HSE06 run on β-Ga2O3 (space group C2/m), Fe on Ga's site next to Zn on Ga's site (remark: another spin is within 0.1 eV) finished: total magnetic moment in charge state +2 = 6 Bohr magnetons, total magnetic moment in charge state +1 = 3 Bohr magnetons